[r2SCAN] Nd3O4F (R-3m): volume of the unit cell (hexagonal axes) = 732.0 Å³, number of formula units Z = 6, volume per atom = 15.25 Å³
[r2SCAN+rVV10] Au2CSe (P1): volume of the unit cell = 1414 Å³, number of atoms in the cell = 72
[r2SCAN] EuCaLi4Ge2 (Pmm2): volume of the unit cell (Z = 1) = 172.1 Å³, volume per atom = 21.51 Å³
[PET-OMat-S (machine-learned potential)] Ga4Pd2CaSrSi2 (C2): volume of the unit cell = 387.3 Å³, number of atoms in the cell = 20, volume per atom = 19.36 Å³
[PBEsol] B2PSb (R3m): volume of the unit cell (hexagonal axes) = 176.0 Å³, number of atoms in the cell = 12
[optB88-vdW] ScSb3Se3Te3 (Cm): volume of the unit cell (20 atoms) = 611.8 Å³
[rVV10] Co3IrSi4 (R3): volume of the unit cell (hexagonal axes, 24 atoms) = 282.8 Å³
[r2SCAN] Bi2AgF8 (C2/m): volume of the unit cell (22 atoms) = 294.3 Å³
[AM05] Sn2SrSe4 (Fdd2) (remark: it relaxed far from the starting structure): volume of the unit cell (Z = 32) = 6740 Å³
[r2SCAN+U] FeHP2O7 (P21/c): volume of the unit cell (Z = 4) = 499.0 Å³, volume per atom = 11.34 Å³
[PET-OMat-S (machine-learned potential)] AlW (P-1): volume of the unit cell = 30.91 Å³, number of atoms in the cell = 2
[r2SCANh] AcO4N (Pmmn): volume of the unit cell (12 atoms) = 166.7 Å³
[r2SCAN+SOC] Ir2TaMg (I4/mmm): volume of the unit cell = 123.0 Å³, number of formula units Z = 2
[HSE06] Ba3Cd3SbAs2H3 (R3): volume of the unit cell (hexagonal axes, Z = 3) = 872.7 Å³
[LDA] LiHClBr (Cm): volume of the unit cell (8 atoms) = 150.6 Å³, volume per atom = 18.82 Å³
[r2SCAN] GaN (P63mc): volume of the unit cell = 404.4 Å³, number of formula units Z = 12